Simulation summary

According to DD-r²SCANH, BaUSi2O8 (space group Cmcm) has a computed largest gap near E_F of 6.516 eV and a computed gap between the highest occupied and lowest unoccupied levels of 6.516 eV.